## K4NaCuO2S in P4/mmm, No. 123
r²SCAN+rVV10 results
calculated electronic band gap: 1.46 eV